DFT results

VIn₃O₄ [Imm2] / hybrid DFT (HSE06) / theoretical band-gap energy 1.8 eV